According to r²SCAN, SrEu2Al2Ge4 [C2/m] has a formation energy of -0.63 eV/atom. According to optB86b-vdW, GaAl₄AsSb₄ [#160] (remark: doubtful: it includes the strain energy of another functional's geometry) has a formation energy of -0.17 eV/atom. At the optB86b-vdW level, MoSSe [#156] (remark: doubtful: it includes the strain energy of another functional's geometry) shows a formation energy of -0.86 eV/atom. According to r2SCAN+rVV10, Li₂HgSnSe₄ [#121] has a formation energy of -0.79 eV/atom. According to r2SCAN+rVV10, C24H34N4NiS4 [P-1] has a formation energy of -0.07 eV/atom. At the r2SCAN+U+rVV10 level, CsNaCoBr₄ [#11] shows a formation energy of -1.39 eV/atom. According to r²SCAN, LuBi2O4Cl [P4/mmm] has a formation energy of -2.21 eV/atom. At the r²SCAN level, HfTiNb [#12] shows a formation energy of 0.06 eV/atom. According to DFT-LDA, Cr₄IrCoSi₂ [#115] (remark: doubtful: it includes the strain energy of another functional's geometry) has a formation energy of -0.15 eV/atom. According to r²SCAN, Ni12Sn3Te [P4/mmm] has a formation energy of -0.07 eV/atom. At the r2SCAN+rVV10 level, Ti₃Se₂ [#139] shows a formation energy of -1.06 eV/atom. At the PET-MAD-S 1.6 (machine-learned potential) level, SnGe₄C [#156] shows a formation energy of 0.54 eV/atom. At the r²SCAN level, Sc₂MgIr₄Ga [#123] shows a formation energy of -0.83 eV/atom. At the r²SCAN level, Ca₃Pd₇Au₂ [#166] shows a formation energy of -0.62 eV/atom. At the r²SCAN level, TaGa₂Ge₂ [#5] shows a formation energy of -0.06 eV/atom. At the r²SCAN level, TiW₂NbSi₄ [#25] shows a formation energy of -0.19 eV/atom.